With r2SCAN, we obtain for CrH8Th in Amm2, No. 38 a total magnetic moment per formula unit of 1.93 μB. Calculations on Hf3Sn in P6_3/mmc, No. 194 with PBEsol yield a total magnetic moment per formula unit of 0.00 μB. With PBEsol, we obtain for Mn3Cu4Ge2 in P-62m a total magnetic moment per formula unit of 9.00 μB. With r2SCAN, we obtain for ScTi2 in Pmmn, No. 59 a total magnetic moment per formula unit of 0.21 μB. Calculations on Co3Al2B2 in Cmmm with r2SCAN yield a total magnetic moment per formula unit of 2.23 μB. Calculations on NbNi4Ga3 in P4/mmm with PBE yield a total magnetic moment per formula unit of 0.00 μB. Calculations on BaCl2EuH2 in Imma, No. 74 with vdW-DF2 (remark: another spin order may be lower) yield a total magnetic moment per formula unit of 7.00 μB. Calculations on BFe2Rh6 in Fm-3m, No. 225 with r2SCAN yield a total magnetic moment per formula unit of 9.13 μB.